Sr4AsBiO (I4mm) / r2SCAN (remark: doubtful: two programs disagree under PBEsol) / mean electronic dielectric constant ε∞ 7.353 / orientationally averaged refractive index in the long-wavelength limit 2.712
LiTa3O8 (Cm) / PBEsol / mean electronic dielectric constant ε∞ 4.424 / orientationally averaged refractive index in the long-wavelength limit 2.103
K3Ag2AuCl6 (C2/m) / r2SCAN / mean electronic dielectric constant ε∞ 2.321 / orientationally averaged refractive index in the long-wavelength limit 1.524
NaAg3ZrSe4 (P-43m), -2% biaxial strain parallel to (111) / r²SCAN+D3(BJ)-ATM / mean electronic dielectric constant ε∞ 5.292 / orientationally averaged refractive index in the long-wavelength limit 2.300
BeHgS2 (Cm), -0.75% biaxial strain parallel to (001) / PBEsol (remark: doubtful) / mean electronic dielectric constant ε∞ 7.613 / orientationally averaged refractive index in the long-wavelength limit 2.759
RbKAuAs (P21/m), -1.5% biaxial strain parallel to (010) / r2SCAN (remark: doubtful) / mean electronic dielectric constant ε∞ 6.171 / orientationally averaged refractive index in the long-wavelength limit 2.484
chalcopyrite AgAlSe2, external pressure of 1.5 GPa / PBEsol (remark: doubtful) / mean electronic dielectric constant ε∞ 7.375 / orientationally averaged refractive index in the long-wavelength limit 2.716; vs measured: AgAlSe2 (chalcopyrite, I-42d) at ambient pressure: refractive index = 2.47
CsKAuP (Ama2), lattice fixed to that of RbKAuP / PBEsol (remark: doubtful) / mean electronic dielectric constant ε∞ 7.633 / orientationally averaged refractive index in the long-wavelength limit 2.763
In2AlGaSe6 (P1) / PBEsol (remark: doubtful) / mean electronic dielectric constant ε∞ 7.928 / orientationally averaged refractive index in the long-wavelength limit 2.816
Li2SnPbBr6 (Pm) / PBEsol / mean electronic dielectric constant ε∞ 4.155 / orientationally averaged refractive index in the long-wavelength limit 2.038
Ga4P3As (P3m1) / r²SCAN+D4 / mean electronic dielectric constant ε∞ 9.586 / orientationally averaged refractive index in the long-wavelength limit 3.096